Computed values

DFT (r2SCAN) predicts that BaTaF7 in Pa-3 has a n(Ba 5p) per atom summed over filled states of 6.0, a band center ε_5p − E_VBM of occupied Ba states of -8.23 eV, a n(Ta 5d) per atom summed over filled states of 2.0, a band center ε_5d − E_VBM of occupied Ta states of -3.35 eV, a n(F 2p) per atom summed over filled states of 5.6 and a band center ε_2p − E_VBM of occupied F states of -1.60 eV.
DFT (r2SCAN) gives La3Ge2S8Cl in C2/c a n(S 3p) per atom summed over filled states of 4.6, a band center ε_3p − E_VBM of occupied S states of -1.96 eV, a n(Cl 3p) per atom summed over filled states of 5.5 and a band center ε_3p − E_VBM of occupied Cl states of -2.00 eV.